[PBEsol+D3(BJ)] Mg2SiGeP2As2 in C2, C2 order with 50% unlike pairs (remark: doubtful: it includes the strain energy of another functional's geometry): ΔE relative to the C2 ordered structure (67% unlike pairs) = 1.182 meV atom⁻¹